Simulation summary

Ni5Si2 [C2/c] by r2SCAN -> unit cell volume 303.3 Å³, number of formula units Z 4, volume per atom 10.83 Å³
Br3 Cl1 Hg1 K2 [No. 8] by PBEsol -> unit cell volume 447.1 Å³, number of formula units Z 2
SnWS2Se2 [P-6m2] by rev-vdW-DF2 -> unit cell volume (Z = 1) 130.1 Å³
Y6Mg5Sn [Cmmm] by r2SCAN -> unit-cell volume (Z = 2) 652.8 Å³
Ca1 O1 Te1 Zn1 [No. 186] by PET-OMAD-S (machine-learned potential) -> cell volume 166.5 Å³, number of atoms in the cell 8, volume per atom 20.81 Å³
Cu2 P2 U1 [No. 164] by SevenNet-l3i5 (machine-learned potential) -> volume of the unit cell (5 atoms) 83.18 Å³, volume per atom 16.64 Å³
Al2 As1 In6 N7 [No. 8] by PET-OMat-S (machine-learned potential) -> cell volume V (Z = 2) 509.9 Å³
Na1 O6 P1 W1 [No. 14] by r2SCAN -> volume of the conventional unit cell 915.8 Å³, number of atoms in the cell 72, volume per atom 12.72 Å³
chalcopyrite cadmium silicon arsenide [No. 122] by WC -> conventional cell volume (16 atoms) 379.6 Å³, volume per atom 23.73 Å³
sodium ditellurite (Na2Te2O5) [No. 15] by HSE06 -> cell volume 1128 Å³, number of atoms in the cell 72, volume per atom 15.66 Å³
zinc sulfide (ZnS) [No. 166] by HSE06+D3(BJ) -> cell volume V (hexagonal axes) 234.4 Å³, number of atoms in the cell 12
Fe2 N3 Na1 Sr2 [No. 9] by PBEsol -> conventional cell volume (32 atoms) 498.2 Å³